compound & method & Sommerfeld coefficient [mJ/(mol K²)] \\
\hline
In (rough value) & experiment & 1.8 \\
PrV2Al20 (approximate, heavy-fermion state just above Tc) & experiment & 897 \\
V & experiment & 9.1 \\
Pd (Fm-3m, fcc) & experiment & 10 \\
UFe2Ge2 (I4/mmm, ThCr2Si2 type) & experiment & 24.4 \\
MoC0.64 (η-MoC1-x, hexagonal) & experiment & 3.79 \\
YB48 & experiment & 3.2 \\
Pu0.7U0.3Al2 (from fit below 15 K) & experiment & 260.1 \\
In & experiment & 1.76 \\
CeSi2 & experiment & 104.1 \\
Rb (reanalysis of earlier heat-capacity data, chosen to remove low-T singularity) & experiment & 2.37 \\
Sb & experiment & 0.112 \\
Ta (bcc) & experiment & 6.4 \\
Cu (Fm-3m, fcc) & experiment & 0.695 \\
CeSn3 (cubic, low-temperature value, zero field) & experiment & 75.2 \\
V & experiment & 9.26 \\